* a-Ge-Se-Te (28 at.% Se and 28 at.% Te, balance Ge): r2SCAN+rVV10 (remark: a learned potential made the glass) phonon entropy S_ph (T = 300 K) 5.18 k_B per atom, zero-point energy per atom 23.5 meV per atom
* Ti3S5Te in P31m: PBEsol+DMFT Sommerfeld coefficient γ 3.015 mJ/(mol K²)
* Ru6 Ti1 W1 in P-6m2, No. 187: PBEsol+DMFT Sommerfeld coefficient γ 30.792 mJ/(mol K²)
* Co2NiIn2 in R3m: PBEsol+DMFT Sommerfeld coefficient γ 103.65 mJ/(mol K²)